Simulation summary

Sn<sub>4</sub>SSe<sub>2</sub>Te [R3m] / PET-MAD-S 1.6 (machine-learned potential) / cell volume (hexagonal axes) 682.3 Å³ / number of formula units Z 3
Ge3SSeTe [P3m1] / SevenNet-l3i5 (machine-learned potential) (remark: doubtful: it relaxed to a cell whose proportions differ from the given one's by over 8%) / cell volume (Z = 1) 149.0 Å³
AlMn<sub>2</sub>Y<sub>2</sub>Sb [Amm2] / r2SCAN (remark: doubtful) / volume of the unit cell (12 atoms) 268.7 Å³
CrRb<sub>3</sub>F<sub>6</sub> [Fm-3m] / HSE06 / cell volume V (Z = 4) 753.4 Å³ / volume per atom 18.84 Å³
NbW2S4 [C2/m] / r2SCAN / cell volume V (Z = 2) 233.0 Å³ / volume per atom 16.65 Å³
Bi2O3 [P-3m1] / r²SCAN+rVV10 / volume of the conventional unit cell (Z = 1) 75.70 Å³ / volume per atom 15.14 Å³
tetragonal TiCaO<sub>3</sub> / rigid-ion Morse (force field) / unit cell volume 225.6 Å³ / number of formula units Z 4 / volume per atom 11.28 Å³
Ta<sub>3</sub>HfB<sub>8</sub> [P6/mmm] / r2SCAN / unit-cell volume (Z = 1) 111.4 Å³
Ti3CdC [Pm-3m] / LDA / unit cell volume (Z = 1) 71.42 Å³
Ge<sub>2</sub>Pb<sub>7</sub>C<sub>3</sub> [Cm] / PET-MAD-S 1.6 (machine-learned potential) / cell volume 597.0 Å³ / number of formula units Z 2 / volume per atom 24.87 Å³
L12 Ru<sub>3</sub>Nb / HSE06 / unit cell volume (Z = 1) 56.96 Å³
Zn<sub>4</sub>PdHf [P4/mmm] / PET-MAD-S 1.6 (machine-learned potential) / unit cell volume 91.26 Å³ / number of atoms in the cell 6